Calculated properties

We ran r²SCAN with HSE06 band edges on the H_{C} defect in monoclinic B₄C [Cm] (site 2a at 0.57 0 0.92, in the growth that favours it most) and found that its formation energy with Fermi level in mid gap is 2.05 eV.

We ran DFT (r2SCAN) on hexagonal La₃RhIrPtSn₃ [P6̄] and found that its permittivity at 633 nm (ε1) is 4.3 and its permittivity at 633 nm (ε2) is 21.

When monoclinic BaGaTaO₅ [C2/c] is calculated with hybrid DFT (HSE06), the theoretical band gap is 5.03 eV.

When monoclinic OsHBr₂Cl₄ [C2/m] (-1% biaxial strain in the (100) plane) is calculated with HSE06+D3, the longest distance from Cl to its first shell of neighbours is 2.270 Å and the strain normal to the (100) plane is 0.478 %.

When tetragonal Ag₂MgSiS₄ [I4̄] (at 300 K) is calculated with DFT (r2SCAN), the median free path (heat carriers) is 4.3 nm, the median speed (heat carriers) is 1.5 km/s and the median lifetime (heat carriers) is 3.9 ps.

We ran DFT (r2SCAN) on hexagonal TlInSb₄ [P6/mmm] (2 + 2 superlattice) (remark: doubtful: the k-mesh, or the interpolation on it, may be too coarse) and found that its mean distance to the nearest neighbour is 3.122 Å, its lattice constant a is 5.602 Å, its lattice constant c is 12.58 Å, its mean distance from Tl to its 14 nearest neighbours is 3.544 Å and its mean distance from In to its 14 nearest neighbours is 3.521 Å.

We ran PBEsol + spin-orbit coupling on cubic SrPtSi [P2₁3] and found that its phonon energy below which half of the resistivity at 77 K lies is 9.0 meV.

When monoclinic C₄H₆O₆Zn [P2₁/c] is calculated with r²SCAN+rVV10, the energy of formation is -0.92 eV per atom.

We ran r²SCAN+rVV10 on melt-quenched amorphous SiC₀.₇₅₄ (2.589 g/cc) (remark: a learned potential made the glass) and found that its harmonic heat capacity (500 K) is 0.981 J/(g K) and its harmonic heat capacity (600 K) is 1.03 J/(g K).

When orthorhombic BaCaGe [Pnma] is calculated with r²SCAN + spin-orbit coupling (remark: The undoped crystal's own electrons and holes change the coefficient by 10 μV/K or more up to 10¹⁹ per cm³ at 600 K and up to 10²⁰ at 900 K, and the second set's often at heavier doping and lower temperature too. Those values, of which some even have their sign reversed, hang on the gap, and on giving electrons and holes the same relaxation time. r2SCAN usually makes a gap too narrow. HSE06 gives these bands a gap of 0.68 eV), the undoped Seebeck coefficient with scattering by density of states (300 K) is -770 μV/K, the undoped Seebeck coefficient with scattering by density of states (600 K) is -402 μV/K and the undoped Seebeck coefficient with scattering by density of states (900 K) is -271 μV/K.

When the Tb_{Cd} defect in tetragonal ordered Mg₀.₈Cd₀.₂S [I4̄m2] is calculated with r²SCAN with HSE06 band edges (remark: further charges may be stable), the unpaired electrons outside 4f shells (charge +1) is 0.00 and the unpaired electrons outside 4f shells (charge 0) is 1.

We ran r²SCAN+rVV10 with HSE06 band edges on Fd3̄m Ge(111) with a P3̄m1 Hf₂N₂S(0001) overlayer and found that its valence offset (film less substrate) is -1.47 eV and its conduction offset (film less substrate) is -0.392 eV.

When orthorhombic FeP₄ [C222₁] is calculated with HSE06 + spin-orbit coupling, the undoped carriers of each sign (900 K) is 2e+15 per cm³.

We ran DFT (PBEsol) on tetragonal Fe₂CuAlC [P4/mmm] and found that its lowest optical phonon at the zone centre (negative if imaginary) is 102.8 cm⁻¹.

When Ti4Ru8SnGe3 [Pm-3m] is calculated with PET-MAD-S 1.6 (machine-learned potential), the bulk modulus is 204 GPa.

When tetragonal EuOI [P4/nmm] is calculated with r²SCAN+rVV10, the permittivity at 633 nm (ε1) is 3.6 and the permittivity at 633 nm (ε2) is 0.36.

When the Cuᵢ defect in wurtzite BeTe is calculated with r²SCAN with HSE06 band edges, the transition level above valence band (+1/0) is 1.99 eV, the transition level below conduction band (+1/0) is 0.92 eV, the transition level above valence band (0/-1) is 2.41 eV and the transition level below conduction band (0/-1) is 0.50 eV.

We ran HSE06 + spin-orbit coupling on holes in Ba3Ir2H12 [P-3m1] (remark: The holes are so heavy that they may hop rather than move in bands, which the calculation assumes) and found that its highest power factor over relaxation time (300 K) is 5.1 ×10¹⁰ W/(m K² s), its highest power factor over relaxation time (600 K) is 4.1 ×10¹⁰ W/(m K² s) and its highest power factor over relaxation time (900 K) is 3.2 ×10¹⁰ W/(m K² s).

We ran DFT-LDA on YSc2Ga2N5 [I4/mmm] (on the lattice of YSc2In2N5) and found that its density of states within about 0.2 eV of the Fermi level is 0.067 states/eV per atom.

When ThTc2Si2 [I4/mmm] is calculated with DFT (r2SCAN), the mean interband ε2 from 800 to 2500 nm is 28.

We ran DFT (r2SCAN) on the (311) surface of CaIn2O4 [Fd-3m] (ending in half a plane of In over 3 O) and found that its filled surface states above valence top is 0.80 eV, its empty surface states below conduction bottom is 1.12 eV and its tensile surface stress averaged over directions is 1.1 N/m.

When NiCuIn4 [P4/mmm] is calculated with DFT (r2SCAN), the elastic constant (C11) is 133 GPa, the elastic constant (C12) is 57.6 GPa, the elastic constant (C13) is 55.7 GPa, the elastic constant (C33) is 134 GPa, the elastic constant (C44) is 37.0 GPa and the elastic constant (C66) is 41.8 GPa.

We ran r²SCAN+U and HSE06 on CaFe3O(PO4)3 [P21/m] and found that its highest polar longitudinal frequency is 1244 cm-1.

We ran DFT (r2SCAN) on pyrargyrite (Ag3SbS3) [R3c] and found that its bulk modulus is 30 GPa.